CaCu5-type LaNi₅ (space group No. 191) by BLYP → volume of the conventional unit cell 91.02 Å³, number of atoms in the cell 6
La₂AcS₄ (space group No. 122) by DFT (r2SCAN) → volume of the conventional unit cell 696.9 Å³, number of atoms in the cell 28
SrGe2O5 (space group Pbam) by hybrid DFT (HSE06) → volume of the conventional unit cell 369.9 Å³, number of formula units Z 4
CdAs₂O₆ (space group No. 162) by DFT (PBEsol) → volume of the conventional unit cell 100.8 Å³, number of formula units Z 1, volume per atom 11.20 Å³
Ge (space group Ia-3) by DFT (PBEsol) → volume of the conventional unit cell (16 atoms) 336.0 Å³
NaMg₁₅Zn₁₅GaTe₃₂ (space group No. 1) by HSEsol → volume of the conventional unit cell (64 atoms) 1961 Å³
antiperovskite Sr₃SnO by r2SCAN+rVV10 → volume of the conventional unit cell (5 atoms) 134.3 Å³
Ca₂Ni₂GaC (space group No. 71) by DFT (PBEsol) → volume of the conventional unit cell 209.5 Å³, number of formula units Z 2